Computed values

| crystal | space group | method | result |
|---|---|---|---|
| ZnIrFeTi | F-43m, cubic | PBEsol | conventional cell volume 208.8 Å³; number of atoms in the cell 16; volume per atom 13.05 Å³ |
| In2Al3As5 | Cm | PBEsol | cell volume V 495.9 Å³; number of formula units Z 2 |
| Ni2CoSi6 | I4/mmm, tetragonal | MS2 | unit-cell volume (18 atoms) 231.3 Å³ |
| Au3VTe4 | P-43m | r2SCAN+rVV10 | unit-cell volume 235.6 Å³; number of atoms in the cell 8; volume per atom 29.45 Å³ |
| KCuPdSe5 | P21/m | r2SCAN | unit cell volume (16 atoms) 398.7 Å³; volume per atom 24.92 Å³ |
| α-GeTe | R3m | PBEsol | unit-cell volume (hexagonal axes) 157.4 Å³; number of formula units Z 3 |
| SiGe3As4O2 | P1, triclinic | PBE+D3 | cell volume V 212.1 Å³; number of atoms in the cell 10 |
| TaLaN2O | Pmc21, orthorhombic | PET-OMat-S (machine-learned potential) | conventional cell volume 135.5 Å³; number of atoms in the cell 10 |
| Ga2In2AsP3 | R3m, rhombohedral | HSE06 | unit cell volume (hexagonal axes) 573.8 Å³; number of formula units Z 3 |
| TiHfSi2 | Cmmm, orthorhombic | MACE-MPA-0 (machine-learned potential) | cell volume 129.2 Å³; number of formula units Z 2; volume per atom 16.15 Å³ |
| Ga4YN5 | R-3m, rhombohedral | SevenNet-0 (machine-learned potential) | conventional cell volume (hexagonal axes, Z = 3) 324.5 Å³ |
| Fe3V4La3 | P63/mmc, hexagonal | r2SCAN | conventional cell volume 389.4 Å³; number of atoms in the cell 20 |
| LiTlO2 | I41/amd | r2SCAN+rVV10 | cell volume 188.2 Å³; number of atoms in the cell 16 |
| Si2CGe | R3m, rhombohedral | PET-OMAD-S (machine-learned potential) | cell volume (hexagonal axes, Z = 3) 180.4 Å³ |
| Bi2Ba2KO7 | I4mm, tetragonal | r2SCAN | unit cell volume (Z = 2) 405.8 Å³ |
| Sn2Ge2SeTe3 | Pm, monoclinic | r2SCAN+rVV10 | volume of the unit cell 232.0 Å³; number of atoms in the cell 8; volume per atom 29.00 Å³ |
| ScInN2 | P3m1, trigonal | PET-OMat-S (machine-learned potential) | cell volume V 121.8 Å³; number of atoms in the cell 8 |
| β-silicon nitride | P63/m, hexagonal | PBE | volume of the unit cell (Z = 2) 148.9 Å³ |
| ZnPdIrHf | I-4m2, tetragonal | r2SCAN | volume of the conventional unit cell 124.8 Å³; number of atoms in the cell 8 |
| Al2Ca3Te6 | R3, rhombohedral | PBEsol | volume of the unit cell (hexagonal axes) 1208 Å³; number of atoms in the cell 33; volume per atom 36.59 Å³ |
| AlGa4Zn3Y2 | P-4m2, tetragonal | r2SCAN | conventional cell volume 181.1 Å³; number of formula units Z 1 |
| BaPdZnAs2 | C2/m | PET-OMAD-S (machine-learned potential) | unit cell volume (Z = 4) 431.2 Å³; volume per atom 21.56 Å³ |
| SnClF3 | R-3, rhombohedral | r2SCAN+rVV10 | cell volume V (hexagonal axes, 30 atoms) 565.5 Å³; volume per atom 18.85 Å³ |
| ZrScN2 | R-3m, rhombohedral | r2SCAN | unit-cell volume (hexagonal axes) 140.5 Å³; number of atoms in the cell 12 |